Computed values

| Formula | Space group | System | Method | Remark | Result |
|---|---|---|---|---|---|
| CoAgP | #216 | - | MACE-MPA-0 (machine-learned potential) | - | lowest optical phonon at the zone centre (negative if imaginary) 148.7 cm⁻¹ |
| Cu$_{3}$LiBr$_{4}$ | #121 | - | r2SCAN | - | mean Bader basin volume (Li) 3.8 Å³; mean Bader basin volume (Cu) 15.9 Å³; mean Bader basin volume (Br) 33.4 Å³ |
| hexagonal RuHfP | - | - | r2SCAN | - | highest mode slope 2.9 cm-1/GPa; highest mode Gruneisen parameter 1.84; least Gruneisen parameter of modes from 50 cm-1 1.68; bulk modulus 233 GPa |
| Pt$_{2}$PbSrBa$_{2}$O$_{6}$ | #8 | - | HSE06 | doubtful | electron effective mass 0.44 electron masses |
| In$_{2}$AgAsSe$_{2}$ | #119 | - | r2SCAN | - | shear modulus 17 GPa; Young's modulus 47 GPa |
| AlBiAsO$_{6}$ | #163 | - | r2SCAN | - | formation energy -1.80 eV per atom |
| GeSe | #166 | - | r²SCAN+rVV10 | - | mean Bader basin volume (Ge) 17.4 Å³; mean Bader basin volume (Se) 30.1 Å³ |
| SbSCl | #12 | - | evGW0@PBEsol | - | calculated band gap 2.21 eV |
| Np$_{3}$YRb$_{4}$S$_{8}$ | #166 | - | r²SCAN+rVV10 | - | sizes of spin moments (with spin-orbit coupling, Np) 3.52 μB; net spin moment (with spin-orbit coupling) 11.63 μB per formula unit |
| OsZnCa$_{2}$O$_{6}$ | #14 | - | r2SCAN | - | site moments (Os) 0.90 μB |
| NiFe$_{2}$Mo | #119 | - | r2SCAN | metallic, and in good metals electrons carry most of the heat | bulk over shear modulus 2.64; longitudinal sound speed 5.77 km/s; transverse sound speed 2.89 km/s; mean sound speed 3.24 km/s; Debye temperature 420 K; minimum lattice thermal conductivity 1.2 W/(m K) |
| PtRb$_{3}$H$_{5}$ | #127 | electron carriers | r²SCAN+SOC | - | highest power factor over relaxation time (300 K) 16 ×10¹⁰ W/(m K² s); highest power factor over relaxation time (600 K) 30 ×10¹⁰ W/(m K² s); highest power factor over relaxation time (900 K) 38 ×10¹⁰ W/(m K² s) |